trigonal Sb₂Te(0001) on hexagonal NbN(101̄1), fit 3
functional: r²SCAN+rVV10
work of separation: 1.74 J/m²
shortest distance across: 2.80 Å
contact potential: 0.703 eV

W(110) on ZrO2(001) (tetragonal zirconia structure)
functional: r²SCAN+rVV10
remark: this method failed a lab check: a work of adhesion's change between two substrates
work of separation: 2.13 J/m²
work of adhesion (at most twice the metal's surface energy): 2.13 J/m²
contact angle: 117 degrees